* CdHCl in P2_1/c: r²SCAN theoretical band-gap energy 2.1 eV
* Ga7AlAs8 in F-43m: r²SCAN (remark: signs depend on the cell's orientation) piezoelectric stress constant (e14) 0.22 C/m²
* MnAu4Sn in P4/mmm: r²SCAN ΔH_f -0.1 eV atom⁻¹
* LaAgZnGa2 in I-4m2: HSE minimum optical phonon frequency ω_min at the Γ point (imaginary modes negative) 61.80 1/cm
* Hf3Ni2IrGa3 in P-62m: r²SCAN CIE 1976 lightness 76, CIELAB red-green coordinate a* -2, color parameter b* -3, chroma C* 4
* Au2CuSn in R3m, -1% biaxial strain in the (10-10) plane: GGA-PBEsol N(E) within ~0.2 eV of E_F 0.348 states/eV per atom, mean Fermi speed 9.592 10⁵ m/s, mean in-plane stress σ_∥ (positive = tensile) -0.576 GPa
* Na2SrMnBr8 in P2/m: r2SCAN+U+rVV10 shifted to the HSE06 gap long-wavelength limit of the optical refractive index n_∞ 2.56, ε_∞ 6.56, refractive index at 589 nm 1.70, optical birefringence (λ → ∞) 0.509, optical birefringence at 589 nm 0.679, photon energy at which the direct absorption coefficient reaches 1 μm⁻¹ 0.81 eV
* MgPt6Cu in Fm-3m: r²SCAN ΔH_f -0.4 eV atom⁻¹
* GaPd6Te in P4/mmm: PET-OMat-S (machine-learned potential) (remark: without LO-TO splitting) highest-frequency Γ mode without LO–TO splitting 195 1/cm
* Pd8AuBi2 in C2/m: r²SCAN resistivity × MFP, worst axis 22.8 ×10⁻¹⁶ Ω m²
* LaPdAuSn in P-3m1: r²SCAN La 5d electron count per atom (filled states) 2.1, band center ε_5d − E_F of occupied La states -2.65 eV, La 4f electron count per atom (filled states) 0.2, band center ε_4f − E_F of occupied La states -2.28 eV, Pd 4d electron count per atom (filled states) 9.3, band center ε_4d − E_F of occupied Pd states -3.11 eV
* Li3PtIn3O8 in R-3m: r²SCAN electron band mass 0.53 mₑ
* Si(001) contacted by Ru2Si, with In segregated at the interface: r2SCAN with HSE06 band edges (remark: this method failed its lab check) n-SBH 0.52 eV, p-SBH 0.60 eV
* Mn2B (dimanganese boride) in I4/mcm, biaxially strained by +2% in the (100) plane: MACE-MPA-0 (machine-learned potential) (remark: without LO-TO splitting) highest-frequency Γ mode without LO–TO splitting 458 1/cm
* NiPtCuAl in Pmmm: SevenNet-l3i5 (machine-learned potential) (remark: without LO-TO splitting) highest-frequency Γ mode without LO–TO splitting 285 1/cm
* Zr2FeRu in P4/mmm: r²SCAN modulus of elasticity in shear 75.4 GPa, E 196 GPa, Poisson ratio 0.30, crystallographic density D_x 8.40 g/cm³, modulus of hydrostatic compression 161 GPa, universal elastic anisotropy index 0.64
* BaAl2(CO3)2(OH)4·3H2O in P-1: r2SCAN+rVV10 energy above the ground-state hull 0.0 meV per atom, cohesive energy E_c 4.85 eV atom⁻¹, crystallographic density D_x 2.93 g/cm³; vs experimental value: density 2.8 g/cm³ (hydrodresserite, measured specific gravity)
* MgSc6C2O6 in Fm-3m: r²SCAN modulus of elasticity in shear 135 GPa, E 322 GPa
* V4WMn in P2/m: r²SCAN plasma frequency ω_p 3.90 eV, Fermi-surface rms average of v_F 3.10 ×10⁵ m/s, ρ_0 × λ 11.1 ×10⁻¹⁶ Ω m², plasma frequency along the direction where it is lowest 3.57 eV, largest principal value of ω_p 4.39 eV, resistivity–mean free path product along the best axis 9.16 ×10⁻¹⁶ Ω m²
* ZnPo in F-43m: HSE06+D3 theoretical minimum direct band gap 0.62 eV, theoretical band gap with SOC 0.00 eV, crystallographic density D_x 7.50 g/cm³, decomposition energy (negative if stable) -255 meV per atom; vs experimental value: density 7.2 g/cm³ (sphalerite)
* CuAlHfS4 in Imma, holes: r2SCAN with spin–orbit coupling (remark: The undoped crystal's own electrons and holes change the coefficient by 10 μV/K or more up to 10¹⁹ per cm³ at 600 K and up to 10²⁰ at 900 K, and the second set's often at heavier doping and lower temperature too. Those values, of which some even have their sign reversed, hang on the gap, and on giving electrons and holes the same relaxation time. r2SCAN usually makes a gap too narrow. HSE06 gives these bands a gap of 1.08 eV) (S²σ/τ)_max at T = 300 K 16 ×10¹⁰ W/(m K² s), (S²σ/τ)_max at T = 600 K 36 ×10¹⁰ W/(m K² s), (S²σ/τ)_max at T = 900 K 51 ×10¹⁰ W/(m K² s)
* C12H17NO3S in P-1: HSE theoretical band-gap energy 4.9 eV
* MnCu4In in P6_3mc: r²SCAN manganese 3d density of states at the Fermi energy per eV per manganese atom 0.20, copper 3d density of states at the Fermi energy per eV per copper atom 0.079, indium 5s density of states at the Fermi energy per eV per indium atom 0.052, indium 5p density of states at the Fermi energy per eV per indium atom 0.48
* Zr3Ni2Ga6 in Pmmn: r²SCAN plasma frequency ω_p 1.88 eV, Fermi-surface rms average of v_F 2.52 ×10⁵ m/s, ρ_0 × λ 37.9 ×10⁻¹⁶ Ω m², plasma frequency along the direction where it is lowest 1.64 eV, largest principal value of ω_p 2.24 eV, resistivity–mean free path product along the best axis 27.6 ×10⁻¹⁶ Ω m²
* HfZrMnSi2 in C2/m: r²SCAN absolute local spin moment on Mn including SOC 2.75 Bohr magnetons
* La3Ni2Pd2Si4 in Immm: r²SCAN D(E_F) 0.64 per eV per atom
* CCl2F3I in Cmce: HSE06+D3 mean atomic volume 22 A^3/atom
* V12MnGe3 in Pmmm: r²SCAN Ge 4p electron count per atom (filled states) 3.3, band center ε_4p − E_F of occupied Ge states -3.74 eV
* Cd3BeTe4 in P-43m, Li_Be defect: DD-RSH-CAM (-1/0) level relative to the valence band maximum 0.13 eV, (-1/0) level's depth below the conduction band minimum 2.32 eV
* Ag2In2STe3 in C2, at 1.5 GPa: SevenNet-l3i5 (machine-learned potential) minimum optical phonon frequency ω_min at the Γ point (imaginary modes negative) 28.01 1/cm
* Rh3Pd3Zn3InGa2 in Cmm2: GGA-PBEsol K_0 179 GPa
* CaMn2(P2O7)2 in P1: HSE theoretical minimum direct band gap 3.05 eV